## YMg2Pd in Cmcm
r2SCAN meta-GGA results
number of electrons outside the atoms per formula unit: 0.18

## YSc6Zr in P-6m2
r2SCAN meta-GGA results
number of electrons outside the atoms per formula unit: 0.28

## BaMg9In3 in C2/m
r2SCAN meta-GGA results
number of electrons outside the atoms per formula unit: 0.78

## Ca6Ni2Cu in Immm
r2SCAN meta-GGA results
number of electrons outside the atoms per formula unit: 0.85

## BaSr2RhIn in P4/mmm
r2SCAN meta-GGA results
number of electrons outside the atoms per formula unit: 0.19

## Zr4IrCu in P4/mmm
r2SCAN meta-GGA results
number of electrons outside the atoms per formula unit: 0.26

## Ba6PdP2 in C2/m
r²SCAN+rVV10 results
number of electrons outside the atoms per formula unit: 0.47

## Y3Co6Al2 in Im-3m
r2SCAN meta-GGA results
number of electrons outside the atoms per formula unit: 0.22

## Y5Zn2Bi in I4/mcm
r2SCAN meta-GGA results
number of electrons outside the atoms per formula unit: 0.27

## Y3Sc in Cmcm
r2SCAN meta-GGA results
number of electrons outside the atoms per formula unit: 0.19

## Sc12NiIn3 in P4/mmm
r2SCAN meta-GGA results
number of electrons outside the atoms per formula unit: 0.63

## Ba7La in Fm-3m
r2SCAN meta-GGA results
number of electrons outside the atoms per formula unit: 0.14

## Sr8ON4 in F-43m
r²SCAN+rVV10 results
number of electrons outside the atoms per formula unit: 0.72

## BaCa2Cu in Cmcm
r2SCAN meta-GGA results
number of electrons outside the atoms per formula unit: 0.07

## Ba5TaN4F2 in Amm2
r2SCAN meta-GGA results
number of electrons outside the atoms per formula unit: 0.26